Calculated properties

Nb2CSe2 (space group P-3m1, no. 164) by r²SCAN+D4 => conventional cell volume (5 atoms) 87.60 Å³
Y3In2Al3N8 (space group Cm) by SevenNet-0 (machine-learned potential) => conventional cell volume (32 atoms) 387.9 Å³, volume per atom 12.12 Å³
hcp tin (space group P63/mmc, no. 194) by PBE+D3(BJ) => conventional cell volume 52.90 Å³, number of atoms in the cell 2, volume per atom 26.45 Å³
Cu2CoSnSe4 (space group C2) by GGA-PBEsol => conventional cell volume (Z = 2) 355.6 Å³